First-principles data

r2SCAN+rVV10 shifted to the HSE06 gap run on C18H20MnN4O6S2 (P-1) finished: refractive index at long wavelengths = 1.79, electronic permittivity = 3.21, refractive index at 589 nm = 1.93, birefringence at long wavelengths = 0.385, birefringence at 589 nm = 0.616, onset of direct absorption at 1 per μm = 2.28 eV
r2SCAN shifted to the HSE06 gap run on rubidium bismuth magnesium fluoride Rb2BiMg3F12 (R-3m) finished: refractive index at long wavelengths = 1.49, electronic permittivity = 2.21, refractive index at 589 nm = 1.53, birefringence at long wavelengths = 0.013
r2SCAN+rVV10 shifted to the HSE06 gap run on NaNpBr5 (C2/c) finished: refractive index at long wavelengths = 1.88, electronic permittivity = 3.54, refractive index at 589 nm = 1.95, birefringence at long wavelengths = 0.101, birefringence at 589 nm = 0.125, Abbe number = 16
r2SCAN shifted to the HSE06 gap run on CaMg3GeN4 (Cm) finished: refractive index at long wavelengths = 2.18, electronic permittivity = 4.74, refractive index at 589 nm = 2.28, birefringence at long wavelengths = 0.034, birefringence at 589 nm = 0.042, onset of direct absorption at 1 per μm = 2.77 eV
r2SCAN+rVV10 shifted to the HSE06 gap run on Bi2Se2Cl7 (P4/n) finished: refractive index at long wavelengths = 2.40, electronic permittivity = 5.75, refractive index at 589 nm = 2.87, birefringence at long wavelengths = 0.406, birefringence at 589 nm = 0.897, onset of direct absorption at 1 per μm = 2.25 eV
r2SCAN+rVV10 shifted to the HSE06 gap run on sodium lithium tin bromide NaLiSn2Br6 (R3) finished: refractive index at long wavelengths = 2.10, electronic permittivity = 4.41, refractive index at 589 nm = 2.22, birefringence at long wavelengths = 0.019, birefringence at 589 nm = 0.027, Abbe number = 12
r2SCAN shifted to the HSE06 gap run on RbAsClF3 (P-1) finished: refractive index at long wavelengths = 1.63, electronic permittivity = 2.67, refractive index at 589 nm = 1.66, birefringence at long wavelengths = 0.133, birefringence at 589 nm = 0.150, Abbe number = 35
r2SCAN+rVV10 shifted to the HSE06 gap run on barium copper scandium selenide BaCuScSe3 (P21/m) finished: refractive index at long wavelengths = 2.65, electronic permittivity = 7.03, refractive index at 589 nm = 2.98, birefringence at long wavelengths = 0.169, birefringence at 589 nm = 0.335, onset of direct absorption at 1 per μm = 2.09 eV
r2SCAN shifted to the HSE06 gap run on barium niobium tungsten nitride Ba2NbWN5 (Cmc21) finished: refractive index at long wavelengths = 2.53, electronic permittivity = 6.40, refractive index at 589 nm = 2.69, birefringence at long wavelengths = 0.273, birefringence at 589 nm = 0.364, Abbe number = 12
r2SCAN shifted to the HSE06 gap run on zinc scandium aluminum sulfide ZnScAlS4 (Imma) finished: refractive index at long wavelengths = 2.47, electronic permittivity = 6.10, refractive index at 589 nm = 2.62, birefringence at long wavelengths = 0.039, birefringence at 589 nm = 0.060, onset of direct absorption at 1 per μm = 2.71 eV
r2SCAN+rVV10 shifted to the HSE06 gap run on C11H13ClN2O (P-1) finished: refractive index at long wavelengths = 1.78, electronic permittivity = 3.18, refractive index at 589 nm = 1.84, birefringence at long wavelengths = 0.420, birefringence at 589 nm = 0.497, Abbe number = 18
r2SCAN+rVV10 shifted to the HSE06 gap run on cesium gallium tin sulfide CsGaSnS4 (P21/m) finished: refractive index at long wavelengths = 2.12, electronic permittivity = 4.48, refractive index at 589 nm = 2.20, birefringence at long wavelengths = 0.192, birefringence at 589 nm = 0.216, Abbe number = 17